DFT results

| Crystal | Space group | Functional | Result |
|---|---|---|---|
| CuInTe2 | R3m | DFT (PBEsol) | volume of the conventional unit cell (hexagonal axes, 12 atoms) 353.2 Å³ |
| LiNi2Ga3 | P-3m1 | r2SCAN meta-GGA | volume of the conventional unit cell 73.44 Å³; number of atoms in the cell 6 |
| tetragonal Al3MoRu2 | P4/mmm | r2SCAN+rVV10 | volume of the conventional unit cell 82.92 Å³; number of formula units Z 1 |
| tetragonal AgBaSn6 | P4/mmm | PET-OMAD-S (machine-learned potential) | volume of the conventional unit cell 234.0 Å³; number of atoms in the cell 8 |
| MnFeRhGe | F-43m | DFT (PBEsol) | volume of the conventional unit cell (Z = 4) 197.1 Å³; volume per atom 12.32 Å³ |
| tetragonal Cl12SrTa2 | P4/nbm | r2SCAN+rVV10 | volume of the conventional unit cell 838.8 Å³; number of formula units Z 2; volume per atom 27.96 Å³ |
| Ca2Au6Si | Fm-3m | r2SCAN meta-GGA | volume of the conventional unit cell 733.0 Å³; number of atoms in the cell 36 |
| B2 IrLu | Pm-3m | SCAN | volume of the conventional unit cell (2 atoms) 36.36 Å³ |
| tetragonal As2AuIn3Te2 | P-4m2 | r2SCAN meta-GGA | volume of the conventional unit cell (Z = 1) 247.3 Å³ |
| MgSc2Se4 | R-3m | r2SCAN+rVV10 | volume of the conventional unit cell (hexagonal axes) 574.6 Å³; number of atoms in the cell 21 |
| orthorhombic O | Cmcm | DFT-LDA | volume of the conventional unit cell 82.84 Å³; number of atoms in the cell 8 |
| monoclinic Hf2O7Sc2 | C2/m | r2SCAN meta-GGA | volume of the conventional unit cell (22 atoms) 318.7 Å³; volume per atom 14.48 Å³ |
| monoclinic BiNa2SeTe3Y | Pm | r2SCAN meta-GGA | volume of the conventional unit cell 247.7 Å³; number of formula units Z 1; volume per atom 30.96 Å³ |
| tetragonal Cu4RbTe3 | P4/mmm | PET-MAD-S 1.6 (machine-learned potential) | volume of the conventional unit cell (8 atoms) 190.8 Å³ |
| Nb4RuAlC2 | P-3m1 | PET-OMAD-S (machine-learned potential) | volume of the conventional unit cell 222.8 Å³; number of formula units Z 2 |
| monoclinic CdS3Zn2 | Cc | Stillinger-Weber (force field) | volume of the conventional unit cell (Z = 4) 512.7 Å³ |
| Ti4TaRu | C2/m | r2SCAN+SOC | volume of the conventional unit cell (Z = 2) 195.3 Å³; volume per atom 16.27 Å³ |
| rhombohedral Co3Lu | R-3m | PBE0 | volume of the conventional unit cell (hexagonal axes, Z = 9) 540.7 Å³; volume per atom 15.02 Å³ |
| orthorhombic GaScSnZn | Pmmm | r2SCAN meta-GGA | volume of the conventional unit cell (Z = 1) 74.92 Å³; volume per atom 18.73 Å³ |
| zincblende CdO | - | r2SCAN+D3(BJ) | volume of the conventional unit cell 130.8 Å³; number of formula units Z 4 |
| orthorhombic Al3As5Ga2 | Imm2 | DFT (PBEsol) | volume of the conventional unit cell 456.7 Å³; number of formula units Z 2; volume per atom 22.84 Å³ |
| monoclinic C14H24Sn2 | C2/m | HSE06+D3 | volume of the conventional unit cell (80 atoms) 870.5 Å³; volume per atom 10.88 Å³ |
| trigonal ordered Pb2MgSe2.5Te0.5 | P-3m1 | PET-OMAD-S (machine-learned potential) | volume of the conventional unit cell 318.9 Å³; number of atoms in the cell 12 |
| triclinic CoCu3Pt4 | P1 | EAM (force field) | volume of the conventional unit cell (Z = 1) 105.1 Å³ |
| monoclinic AsSeZr | C2/m | PET-OMAD-S (machine-learned potential) | volume of the conventional unit cell (Z = 4) 240.2 Å³ |
| orthorhombic As4CSn2 | Aea2 | r2SCAN meta-GGA | volume of the conventional unit cell (28 atoms) 805.8 Å³ |
| RuNiSi4 | R-3m | DFT (PBEsol) | volume of the conventional unit cell (hexagonal axes) 250.3 Å³; number of atoms in the cell 18; volume per atom 13.90 Å³ |
| tetragonal O6Sr2TiZr | P4/mmm | MACE-MPA-0 (machine-learned potential) | volume of the conventional unit cell 135.8 Å³; number of formula units Z 1 |
| A15 SnV3 | - | CHGNet 0.3.0 (machine-learned potential) | volume of the conventional unit cell 122.8 Å³; number of formula units Z 2 |
| tetragonal ordered Hf0.75Zr0.25O2 | P-4m2 | DFT (PBE) | volume of the conventional unit cell 136.3 Å³; number of atoms in the cell 12 |
| Na3Cr3TaS8 | C2/m | r2SCAN meta-GGA | volume of the conventional unit cell (120 atoms) 2268 Å³ |
| NiRuAsO6 | P312 | r2SCAN+U | volume of the conventional unit cell 92.07 Å³; number of formula units Z 1 |